We ran r2SCAN+rVV10 on MgIBr (space group C2/m, no. 12) and found that its DOS effective mass m*_DOS (holes) is 3.9 m_e, its N_V (300 K) is 1.9e+20 cm⁻³ and its valence-band separation E_v1 − E_v2 is 0.12 eV.
When SnBS3 (space group P2_1/c, no. 14) is calculated with r2SCAN+rVV10, the DOS effective mass m*_DOS (holes) is 4.8 m_e, the N_V (300 K) is 2.6e+20 cm⁻³ and the valence-band separation E_v1 − E_v2 is 0.00 eV.
When USbS4 (space group P2/m, no. 10) is calculated with r2SCAN+rVV10, the DOS effective mass m*_DOS (holes) is 3.0 m_e, the N_V (300 K) is 1.3e+20 cm⁻³ and the energy separation to the next valence band of the same spin is 0.00 eV.
When ZnMoF6 (space group C2/m, no. 12) is calculated with r2SCAN+U+rVV10, the DOS effective mass m*_DOS (holes) is 9.3 m_e, the N_V (300 K) is 7.1e+20 cm⁻³ and the energy separation to the next valence band of the same spin is 0.32 eV.
We ran r2SCAN+rVV10 on MoTe3 (space group P21/c) and found that its DOS effective mass m*_DOS (holes) is 5.0 m_e, its N_V (300 K) is 2.8e+20 cm⁻³ and its energy separation to the next valence band of the same spin is 0.00 eV.
We ran r2SCAN+rVV10 on Pb2Ti3O8 (space group C2/m, no. 12) and found that its DOS effective mass m*_DOS (holes) is 0.80 m_e, its N_V (300 K) is 1.8e+19 cm⁻³ and its valence-band separation E_v1 − E_v2 is 0.86 eV.
When SrMgBr4 (space group P2/m, no. 10) is calculated with r2SCAN+rVV10, the DOS effective mass m*_DOS (holes) is 1.9 m_e, the N_V (300 K) is 6.4e+19 cm⁻³ and the valence-band separation E_v1 − E_v2 is 0.26 eV.
When Tl3GeF7 (space group Cm, no. 8) is calculated with r2SCAN+rVV10, the DOS effective mass m*_DOS (holes) is 3.7 m_e, the N_V (300 K) is 1.8e+20 cm⁻³ and the valence-band separation E_v1 − E_v2 is 0.35 eV.